First-principles data

Formula & Space group & Case & Functional & Remark & Result \\
\hline
ordered AgGaTe$_{0.5}$Se$_{1.5}$ & C2 & - & DFT-r2SCAN & - & refractive index for light polarized at θ = 81° from z and φ = 180° from x 2.860; refractive index for light polarized along the b axis 2.881; refractive index for light polarized at θ = 9° from z and φ = 0° from x 2.903 \\
Mn2CdHgS3Se & Pm & - & EV93 & not the ground state & electron band mass 0.13 m0 \\
double perovskite Sr$_2$CrSbO$_6$ & I4/m & - & r2SCAN+U & - & net magnetization 0.00 μ_B/atom \\
W$_5$Ti$_3$ & Pm & - & PBEsol+SOC & doubtful: it includes the strain energy of another functional's geometry & E$_{form}$ 0.07 eV/atom \\
Dy$_3$SnC & Pm-3m & - & DFT-r2SCAN & - & (1/ρ)(dρ/dT) at 300 K 0.37 % per K; volume resistivity at 77 K 6.1 μΩ·cm; electrical resistivity ρ at 300 K of a 8 nm wire oriented along the most favourable of the three axes 67 μΩ·cm; current-weighted average electron MFP ⟨ℓ⟩ at 300 K 6.9 nm; Drude lifetime τ$_D$ at T = 300 K 14 fs; carrier thermal conductivity at 300 K according to the Wiedemann–Franz law 22 W/(m·K) \\
O3-sodium chromite & R-3m & T = 600 K & r2SCAN+U & - & frequency below which phonons contribute 50% of κ$_L$ 159 cm^-1; frequency below which phonons contribute 90% of κ$_L$ 322 cm^-1 \\
Te$_2$Se & P6$_3$mc & T = 300 K & r2SCAN+rVV10 & - & median group velocity v$_g$ of the heat carriers in the most thermally resistive direction 1.1 km/s; median lifetime of heat-carrying phonons along the direction of lowest thermal conductivity 29 ps \\
NiRh$_2$ & Immm & - & r2SCAN with spin–orbit coupling & - & orbital magnetic moment of nickel with spins along c 0.057 μ_B; orbital moment μ$_L$ of Ni for b-axis magnetisation 0.053 μ_B \\
Li$_2$AgSbSe$_4$ & I-4 & - & r2SCAN with spin–orbit coupling & - & valence-band split-off energy 0.24 eV; hole-band spin splitting 0.00 meV; spin splitting Δ$_{CB}$ 0.00 meV; conduction-band spin-splitting coefficient α 0.08 eV Å \\
(010)-oriented Cs$_2$NiAs$_2$ surface & Cmcm & slab: large & the study of adsorption in HSE06+D4 (starting from r2SCAN's structures) & - & energy of adsorption of CO from the D4-corrected HSE06 hybrid functional -0.50 eV \\
InSb(100)/AgInTe$_2$(001) heterojunction, fit 2 & - & - & r2SCAN+rVV10 with HSE06 band edges & not checked against measurements & valence band offset ΔE$_v$ (positive if lower in AgInTe$_2$) 0.16 eV; conduction band offset ΔE$_c$ (positive if lower in AgInTe$_2$) -0.55 eV \\
Rb$_2$MnV$_2$O$_7$ & P4$_2$/mnm & - & r2SCAN+U & - & distance to the convex hull 0.0 meV per atom; ρ 3.34 g cm⁻³ \\
C$_{28}$H$_{28}$P$_6$ & P-1 & - & r2SCAN with spin–orbit coupling & - & hole-band spin splitting 0.00 meV; VB spin-splitting coefficient α 0.00 eV Å; spin splitting Δ$_{CB}$ 0.00 meV; conduction-band spin-splitting coefficient α 0.00 eV Å \\
Sr$_5$CaS$_6$ & C2/m & T = 600 K & r2SCAN+rVV10 & - & intragranular κ$_{lat}$ along the a axis (grain size 100 nm) 2.5 W/(m·K); single-grain lattice thermal conductivity κ$_l$ (b axis, 100 nm grain) 2.4 W/(m·K); κ$_L$ ∥ c (within one 100 nm grain) 2.5 W/(m·K) \\
BaSrCa2P2O & I4mm & - & DFT-r2SCAN & - & softest optical mode frequency at q = 0 (negative if unstable) 81.99 cm^-1 \\
Pd$_3$Se$_4$ & Fd-3m & - & PET-OMat-S (machine-learned potential) & - & E$_{form}$ -0.30 eV/atom \\
MgRu2CoC & P4/mmm & - & DFT-PBEsol & - & mean atomic volume 12.0 Å3/atom \\
Ba2MgGe2O7 & P-421m & - & DFT-r2SCAN & - & constant-volume specific heat capacity at 298 K 0.414 J g⁻¹ K⁻¹ \\
chalcopyrite silver aluminum telluride & - & temperature: 300 & Boltzmann equation in the hybrid HSE06 & - & average lattice thermal conductivity at 300 K from the Boltzmann transport equation (HSE06) 1.96 W/(m·K); lattice contribution to the thermal conductivity at 300 K, minimized over direction (Boltzmann equation, HSE06 hybrid functional) 1.89 W/(m·K); lattice thermal conductivity anisotropy ratio κ$_{max}$/κ$_{min}$ at 300 K (BTE, HSE06) 1.06; average phonon linewidth as a percentage of frequency at 300 K from a BTE calculation at the HSE06 level 2.22 % \\
BaIr$_4$In$_6$ & I-42m & - & DFT-r2SCAN & - & mean atomic volume 22.5 Å3/atom \\
KEuP$_4$O$_{12}$ & P2$_1$ & - & DFT-r2SCAN & - & ⟨q$_{Bader}$⟩(K) 0.89 e; ⟨q$_{Bader}$⟩(Eu) 2.32 e; ⟨q$_{Bader}$⟩(P) 3.88 e; ⟨q$_{Bader}$⟩(O) -1.56 e \\
LiSbF6 & R-3 & - & r2SCAN shifted to the HSE06 gap & - & absorption threshold for vertical transitions at α = 1 μm⁻¹ 8.06 eV; calculated E$_{onset}$ − E$_g$ 0.29 eV; absorption threshold for vertical transitions at α = 10 μm⁻¹ 8.29 eV; linear absorption coefficient (direct transitions, 589 nm) 0.00 per μm; ideal solar conversion efficiency of a 0.5 micron thick PV cell without phonon-assisted absorption 0.0 % \\
Nb3CP & Cmcm & - & DFT-r2SCAN & - & EFG V$_{zz}$ (C) -0.99 ×10²¹ V/m²; C-site field-gradient asymmetry parameter 0.21; EFG V$_{zz}$ (P) -2.32 ×10²¹ V/m²; P-site field-gradient asymmetry parameter 0.44 \\
Er$_2$CoGe$_2$ & C2/m & - & DFT-r2SCAN & - & mean atomic volume 19.1 Å3/atom \\